First-principles data

Formula; Space group; Theory; Result; measured
Co3Pt; No. 139; DFT (r2SCAN); "magnetic polarization J 1.50 T; degree of spin polarisation at the Fermi energy -70 %"; Co3Pt (phase not stated): saturation magnetisation = 1.382 T
Ba3GdS6Sc; No. 167; r²SCAN+rVV10; magnetic polarization J 0.28 T; -
As4Fe2HfPd2Zr2; No. 6; DFT (r2SCAN); "magnetic polarization J 0.25 T; degree of spin polarisation at the Fermi energy -46 %"; -
FeMg2Nb2O8; No. 15; r²SCAN+U; magnetic polarization J 0.32 T; -
Rb2KU2O7; Cmcm; r²SCAN+U; magnetic polarization J 0.055 T; -
MnSe5Ta2; No. 63; r²SCAN+rVV10; "magnetic polarization J 0.20 T; degree of spin polarisation at the Fermi energy -51 %"; -
Tutton salt Cs2Co(SO4)2·6H2O; -; r²SCAN+U; magnetic polarization J 0.097 T; -
Eu3MnO6; No. 148; r²SCAN+U; "magnetic polarization J 1.56 T; degree of spin polarisation at the Fermi energy 100 %"; -
Cs3NaSe6U2; No. 12; r²SCAN+rVV10; "magnetic polarization J 0.12 T; degree of spin polarisation at the Fermi energy 100 %"; -
CaCu2Eu2O6; No. 15; r²SCAN+U; "magnetic polarization J 1.19 T; degree of spin polarisation at the Fermi energy 100 %"; -
LiSi2Y2; No. 127; DFT (r2SCAN); "magnetic polarization J 0.080 T; degree of spin polarisation at the Fermi energy -36 %"; -
MnS6Ti2; No. 164; r²SCAN+rVV10; magnetic polarization J 0.21 T; -
Ba6InPd; No. 12; r²SCAN+rVV10; "magnetic polarization J 0.036 T; degree of spin polarisation at the Fermi energy -18 %"; -
Cr3FeTa2; No. 166; DFT (r2SCAN); "magnetic polarization J 0.48 T; degree of spin polarisation at the Fermi energy 22 %"; -
Cs4RbU3O12; Im-3m; DFT (r2SCAN); "magnetic polarization J 0.031 T; degree of spin polarisation at the Fermi energy -98 %"; -
F9HgNa2Rb3; No. 164; DFT (r2SCAN); "magnetic polarization J 0.092 T; degree of spin polarisation at the Fermi energy -99 %"; -